Computed values

Ruddlesden-Popper SrGd$_{2}$Al$_{2}$O$_{7}$ was studied in r2SCAN and HSE06, where its static dielectric constant κ equals 21.4. Within r2SCAN and r2SCAN+rVV10, Mg1 Sb2 Se4 (space group C2/m, #12) is found to have a static dielectric constant κ of 20.6. Ge1 I1 O6 Rb1 (space group P312, #149) was studied in r2SCAN meta-GGA, where its static dielectric constant κ equals 6.9. Within r2SCAN meta-GGA, Cs2 Ge1 Li2 O4 (space group P$\bar{1}$, #2) is found to have a static dielectric constant κ of 9.2. Within r2SCAN meta-GGA, Ga2Si2O7 (space group C2/m) is found to have a static dielectric constant κ of 12.4. Within DFT (PBEsol), CdIn2SeTe3 (space group P1) (remark: doubtful) is found to have a static dielectric constant κ of 13.2. Within r2SCAN+D4, RbKNa4H6 (space group C2/m) is found to have a static dielectric constant κ of 9.3. Within LDA+U, Cd1 Mg2 Te4 Zn1 (space group P$\bar{4}$m2, #115) (under biaxial strain of +3% in the (110) plane) (remark: doubtful) is found to have a static dielectric constant κ of 9.8.